Calculations on monoclinic Cu2GaTeS2 in Cc, no. 9 with DFT-r2SCAN yield a states at the Fermi level of 0.52 per eV per atom.
With r2SCAN+rVV10, we obtain for La3BiS2 in P-3m1 an elastic constant (C11) of 122 GPa, an elastic constant (C12) of 40.5 GPa, an elastic constant (C13) of 56.7 GPa, an elastic constant (C33) of 104 GPa, an elastic constant (C44) of 59.8 GPa and an elastic constant (C14) of 24.7 GPa.